BaV4O9 [P2/c] by r2SCAN+U, with HSE06's ε∞ -> highest Γ-point phonon frequency including LO–TO splitting 1014 cm-1, largest principal refractive index 2.26
MgNi4O8 [R-3m] by r2SCAN+U, with HSE06's ε∞ -> highest Γ-point phonon frequency including LO–TO splitting 683 cm-1, largest principal refractive index 2.88